Simulation summary

Q: What does r2SCAN give for BiSc3(BO3)4 (R-3, rhombohedral)?
A: The unit-cell volume (hexagonal axes) is 1285 Å³ and the number of atoms in the cell is 120.